According to r²SCAN, Ni4SrGe2 (space group #140) has a Drude plasma frequency of 3.71 eV, an rms Fermi velocity ⟨v_F²⟩^(1/2) of 3.60 ×10⁵ m/s, an interconnect figure of merit ρλ of 13.4 ×10⁻¹⁶ Ω m², a smallest intraband plasma frequency of 3.24 eV, a largest principal plasma frequency of 4.50 eV and an electrical resistivity times electron mean free path (ρ·λ) for transport along the best axis of 8.88 ×10⁻¹⁶ Ω m².
According to r2SCAN+rVV10, Cu2LaSb2O4Te2 (space group #139) has a single-crystal elastic constant C11 of 136 GPa, a single-crystal elastic constant C12 of 57.6 GPa, a single-crystal elastic constant C13 of 31.7 GPa, a single-crystal elastic constant C33 of 81.2 GPa, a single-crystal elastic constant C44 of 24.5 GPa and a single-crystal elastic constant C66 of 56.7 GPa.
At the HSE level, 6H-silicon carbide (space group #186) (at 7.5 gigapascals) shows a calculated E_gap of 2.94 eV. In the lab, SiC (6H, P63mc) at ambient pressure shows a band gap of 2.9 eV (298 K).
At the DD-RSH-CAM level, an arsenic-on-indium antisite defect in ordered In0.25Al0.75As (space group #215) shows a zero-phonon energy for hole capture at a centre of charge 0 of 1.23 eV, a relaxation energy for hole capture in charge state 0 of 0.15 eV, a mean phonon energy E_ph for capture of a hole by the 0 charge state of 35 meV, a lower-bound Huang-Rhys factor for capture of a hole by the defect with charge 0 of 4.3, a classical hole capture barrier from the configuration coordinate diagram (initial charge 0) of 1.92 eV and a luminescence band maximum for radiative capture of a hole by the defect with charge 0 of 1.08 eV.